Calculated properties

ZnHgSSe (space group P3m1), -4.5% biaxial strain in the (10-10) plane, other dimensions held / PBEsol / energy relative to the unstrained cell: 49.93 meV/atom / mean in-plane stress, positive in tension: -7.789 GPa
Al<sub>3</sub>BN<sub>4</sub> (space group P-43m, no. 215), (110) plane strained biaxially by +1%, remaining dimensions unchanged / PBEsol / energy relative to the unstrained cell: 3.251 meV/atom / mean in-plane stress, positive in tension: 5.531 GPa
Mo<sub>2</sub>BaK<sub>2</sub>O<sub>8</sub> (space group R-3m, no. 166), ε_[1-100] = +2%, uniaxial / r2SCAN / energy relative to the unstrained cell: 0.826 meV/atom / uniaxial stress, positive in tension: 0.777 GPa
Al<sub>2</sub>InNP<sub>2</sub> (space group I-4m2, no. 119), ε_[001] = -1.5%, uniaxial / WC / energy relative to the unstrained cell: 0.777 meV/atom / uniaxial stress, positive in tension: -0.870 GPa